Simulation summary

According to PET-OMAD-S (machine-learned potential), RbAlO2 (Fd-3m) has a cell volume of 521.9 Å³ and a number of formula units Z of 8.

At the LDA level, SnSiTe3 (C2/m) shows a cell volume (Z = 4) of 643.6 Å³.

At the r²SCAN level, Cu2RhTeO6 (P-1) shows a cell volume (20 atoms) of 246.0 Å³ and a volume per atom of 12.30 Å³.

According to SCAN+rVV10, Ba2Mg3Ge (R-3m) has a cell volume (hexagonal axes, Z = 3) of 530.3 Å³ and a volume per atom of 29.46 Å³.

At the GGA-PBEsol level, Y2VCu3 (R-3m) shows a cell volume (hexagonal axes, Z = 3) of 307.1 Å³.

According to PET-OMat-S (machine-learned potential), TaSi (P213) has a cell volume (8 atoms) of 127.9 Å³ and a volume per atom of 15.99 Å³.

At the PET-MAD-S 1.6 (machine-learned potential) level, MgZn3Se3Te (R3m) shows a cell volume (hexagonal axes) of 601.9 Å³, a number of formula units Z of 3 and a volume per atom of 25.08 Å³.

According to LAK, Sc3HfSn2C2 (scandium hafnium tin carbide) (P3m1) has a cell volume of 148.0 Å³ and a number of atoms in the cell of 8.

According to r2SCAN+rVV10, intermetallic Li2MgSn (F-43m) has a cell volume (Z = 4) of 307.7 Å³.

At the r²SCAN level, intermetallic Ir4Al (I4/m) shows a cell volume of 140.9 Å³ and a number of atoms in the cell of 10.

According to GGA-PBEsol, MgZnCd3STe4 (Cc) (remark: doubtful: it relaxed to a cell whose proportions differ from the given one's by over 8%) has a cell volume of 1219 Å³, a number of formula units Z of 4 and a volume per atom of 30.47 Å³.

At the LDA level, Ca2BiTaO6 (calcium bismuth tantalum oxide) (I4/m) shows a cell volume of 270.7 Å³ and a number of formula units Z of 2.

At the r²SCAN level, intermetallic Mg8Pt2Cu (Immm) shows a cell volume (22 atoms) of 401.5 Å³.

At the r2SCAN+U+rVV10 level, Ga2SnVO4 (gallium tin vanadium oxide) (P21/m) shows a cell volume (32 atoms) of 425.3 Å³ and a volume per atom of 13.29 Å³.

According to EAM (force field), intermetallic NiAl (R-3m) has a cell volume (hexagonal axes, Z = 3) of 73.42 Å³ and a volume per atom of 12.24 Å³.

According to Stillinger-Weber (force field), Cd3Hg2SeTe4 (Cm) has a cell volume of 650.7 Å³ and a number of formula units Z of 2.

According to r²SCAN, Be2Si2P3Sb (C2) has a cell volume of 294.6 Å³ and a number of formula units Z of 2.

At the r²SCAN level, Ag2ReCl6 (silver rhenium chloride) (Fm-3m) shows a cell volume of 843.8 Å³, a number of atoms in the cell of 36 and a volume per atom of 23.44 Å³.

At the GFN1-xTB (tight binding) level, Ga3PAs2 (I-4m2) shows a cell volume (Z = 2) of 281.7 Å³.

At the BEEF-vdW level, BaMgF4 (barium magnesium fluoride) (Cmc21) shows a cell volume of 375.8 Å³ and a number of atoms in the cell of 24.

According to PBEsol+D3, wurtzite AlAs has a cell volume (4 atoms) of 91.39 Å³.

At the r²SCAN level, Sc3HfZr2P6 (scandium hafnium zirconium phosphide) (C2/m) shows a cell volume (24 atoms) of 443.3 Å³ and a volume per atom of 18.47 Å³.

At the r²SCAN level, TiTaC2 (titanium tantalum carbide) (R-3m) shows a cell volume (hexagonal axes, 12 atoms) of 127.7 Å³.

According to HSE06, K2CuBr (potassium copper bromide) (Cmcm) has a cell volume (Z = 4) of 588.9 Å³.

According to PET-MAD-S 1.6 (machine-learned potential), intermetallic La3RhCd3Sn2 (P-62m) has a cell volume of 237.8 Å³ and a number of atoms in the cell of 9.

At the r2SCAN+rVV10 level, ZrTiS4 (zirconium titanium sulfide) (P2/m) shows a cell volume of 126.4 Å³ and a number of formula units Z of 1.

According to PET-OMat-S (machine-learned potential), InBiO2 (indium bismuth oxide) (P63/mmc) has a cell volume of 139.4 Å³ and a number of atoms in the cell of 8.

According to PBEsol+D3(BJ), Sr6N2BiSb (Fm-3m) has a cell volume of 1054 Å³, a number of formula units Z of 4 and a volume per atom of 26.34 Å³.

According to PET-OMat-S (machine-learned potential), In2GaAl2Sb5 (R3m) has a cell volume (hexagonal axes) of 979.5 Å³ and a number of formula units Z of 3.

According to GGA-PBEsol, LiNb4O5F (P4/mmm) has a cell volume of 139.1 Å³ and a number of atoms in the cell of 11.

According to rev-vdW-DF2, SnSi2CGe2 (P3m1) has a cell volume (Z = 1) of 109.8 Å³ and a volume per atom of 18.30 Å³.

At the GGA-PBEsol level, PbGeTeO6 (P-6c2) shows a cell volume of 247.3 Å³, a number of formula units Z of 2 and a volume per atom of 13.74 Å³.